crystal  symmetry  case  functional  mean lattice thermal conductivity at 300 K [W/(m K)]  mean lattice thermal conductivity at 300 K with a single isotope of each element [W/(m K)]
AlBN$_2$  Pmn2$_1$, no. 31  at 4 GPa  PET-OMat-S (machine-learned potential)  66.18  67.59